First-principles data

Zr3Rh2PdAlIn2 [Amm2], -2% biaxial strain in the (001) plane | r2SCAN meta-GGA | maximum distance from Al to its first-shell neighbors 3.082 angstrom | perpendicular strain ε<sub>⊥</sub> along the (001) normal 2.051 %
Al1 As1 In3 P3 [#38], -1.2% biaxial strain in the (010) plane | r2SCAN meta-GGA | maximum distance from Al to its first-shell neighbors 2.470 angstrom | perpendicular strain ε<sub>⊥</sub> along the (010) normal 0.841 %